Calculated properties

DFT (r2SCAN) gives AgAuSe (C2/m) a R at λ = 450 nm of 36 %, a R at λ = 550 nm of 35 %, a R at λ = 633 nm of 36 % and a R at λ = 650 nm of 35 %.
DFT (r2SCAN) predicts that NpRh3Zn2 (P-3m1) has a R at λ = 450 nm of 53 %, a R at λ = 550 nm of 55 %, a R at λ = 633 nm of 54 % and a R at λ = 650 nm of 54 %.